| Compound | Space group | Case | Theory | Result |
|---|---|---|---|---|
| silver indium selenide (AgIn5Se8) | C2, monoclinic | - | r2SCAN+rVV10 | ΔH_f -0.63 eV/atom |
| ruthenium dinitride (RuN2) | Pnnm, orthorhombic | at a pressure of 9 GPa | r2SCAN-L | electronic DOS in a window of about ±0.2 eV centered on the Fermi energy 0.365 states/eV per atom |